DFT results

Formula & Space group & Method & Result \\
\hline
AcHf$_{2}$N$_{3}$ & P$\bar{3}$m1 & r²SCAN & total spin moment 0.00 μB per formula unit \\
Ti$_{6}$N & C2/m & r²SCAN & total magnetic moment 0.00 μB/formula unit \\